Calculated properties

## SrFeBi2O6 (R3), spins 120° spiral
DFT-HSE06 results
remark: doubtful: the k-mesh, or the interpolation on it, may be too coarse
ΔE vs. the FM-start solution: 0.516 meV per Fe atom